{"compound": "cubic RuSi(100)/cubic Ge(111) interface", "method": "r2SCAN+rVV10", "work of separation [J/m²]": 2.45, "shortest distance across [Å]": 2.39, "interface dipole [eV]": 0.35}
{"compound": "SnWO4", "space_group": "Pnna, no. 52", "method": "DFT-HSE06", "calculated least direct gap [eV]": 2.41, "density [g/cm³]": 7.31, "energy above competing phases [meV/atom]": 11, "experimental value": "SnWO4 (β, P213): optical gap = 2.91 eV (powder, microcubes)"}
{"compound": "Ca2PtO4", "space_group": "Pbam, no. 55", "system": "p-type carriers", "method": "r2SCAN with spin–orbit coupling", "remark": "The undoped crystal's own electrons and holes change the coefficient by 10 μV/K or more up to 10¹⁸ per cm³ at 900 K, and the second set's often at heavier doping and lower temperature too. Those values hang on the gap, and on giving electrons and holes the same relaxation time. r2SCAN usually makes a gap too narrow. HSE06 gives these bands a gap of 2.85 eV", "Seebeck coefficient at 900 K (doping 1e+18 per cm³) [μV/K]": 760, "Seebeck coefficient at 900 K (doping 1e+19 per cm³) [μV/K]": 586, "Seebeck coefficient at 900 K (doping 1e+20 per cm³) [μV/K]": 388, "Seebeck coefficient at 900 K (doping 1e+21 per cm³) [μV/K]": 193}
{"compound": "NiSb2F12", "space_group": "P-1", "method": "r2SCAN+U+rVV10", "remark": "without LO-TO splitting", "highest zone-center phonon frequency [cm⁻¹]": 708}
{"compound": "Cs2DyErSe4", "space_group": "P-3m1, no. 164", "method": "r2SCAN+rVV10", "formation energy [eV per atom]": -2.04}
{"compound": "CoGeO3", "space_group": "R32, no. 155", "system": "moments aligned ferromagnetically", "method": "DFT-PBEsol", "net magnetic moment [μB per atom]": 0.60}
{"compound": "Ag2MgZr2F14", "space_group": "C2/m", "method": "r2SCAN shifted to the HSE06 gap", "refractive index at 589 nm (at 32° from c)": 1.49, "refractive index at 589 nm (along b)": 1.72, "refractive index at 589 nm (at 31° from a)": 2.07}
{"compound": "Sc3TiAl8", "space_group": "R3m, no. 160", "method": "DFT-r2SCAN", "site moments (Ti) [μB]": 0.37}
{"compound": "Cd3Se2Te", "space_group": "P3m1, no. 156", "method": "DFT-r2SCAN", "lowest optical phonon at the zone centre (negative if imaginary) [cm⁻¹]": 27.46}
{"compound": "N2H8AtCl", "space_group": "F-43m, no. 216", "system": "pressure: 6 GPa", "method": "DFT-r2SCAN", "lattice constant a [Å]": 7.840, "density [g/cm³]": 3.880, "mean distance to the nearest neighbour [Å]": 1.253, "shortest distance from H to its first shell of neighbours [Å]": 1.030, "longest distance from H to its first shell of neighbours [Å]": 1.032, "change in volume [%]": -18.02}
{"compound": "Rb2Th(BO3)2", "space_group": "R-3m, no. 166", "method": "DFT-r2SCAN", "mean electron effective mass [electron masses]": 0.50}
{"compound": "SrAu2GeSe4", "space_group": "I222, no. 23", "method": "r2SCAN with spin–orbit coupling", "remark": "The undoped crystal's own electrons and holes change the coefficient by 10 μV/K or more up to 10¹⁸ per cm³ at 900 K, and the second set's often at heavier doping and lower temperature too. Those values hang on the gap, and on giving electrons and holes the same relaxation time. r2SCAN usually makes a gap too narrow. HSE06 gives these bands a gap of 1.11 eV", "undoped Seebeck coefficient (600 K) [μV/K]": -33, "undoped Seebeck coefficient (900 K) [μV/K]": -19}